Sr2PtSbO6 (C2/m); r2SCAN; stiffness matrix element C46 5.4 GPa
Li2MnCrO4 (C2/m); HSE06; theoretical E_g (direct) 2.77 eV
Cs2N3Br (P4/mbm); PBEsol; ε_s 7.0
Y3Co2B2N3 (I4/mmm); r2SCAN; principal plasma energy ratio ħω_p,mid/ħω_p,max 1; solar absorptance α_s (flat surface) 59 %; daylight transmittance at a film thickness of 200 nm 0.00 %; Q_LSP (−ε′/ε″) at 555 nm 0.00; reflectance at 555 nm 36 %; reflectance difference between polarizations at 555 nm 7 points
Bi3SeS3 (P21/m); r²SCAN+rVV10, for the best-conducting or the mean polarisation; energy ħω_pl of the lowest plasma resonance (highest-conductivity or mean polarisation) 1.55 eV
La6Bi5Sb (C2/m); r²SCAN+rVV10; theoretical energy band gap 0.00 eV
LuCu4Al8 (I4/mmm); PBEsol; electronic density of states near the Fermi level (within about 0.4 eV) 0.265 states/eV per atom
amorphous LaHfSiOx (La:Hf:Si = 69:18:13); r²SCAN+rVV10 (remark: a learned potential made the glass; this method failed its lab check; its conductivities tend to be low); κ_AF at 100 K 0.399 W/(m·K); κ_AF at 150 K 0.524 W/(m·K); κ_AF at 200 K 0.607 W/(m·K); κ_AF at 250 K 0.661 W/(m·K); κ_AF at 400 K 0.741 W/(m·K); κ_AF at 500 K 0.764 W/(m·K)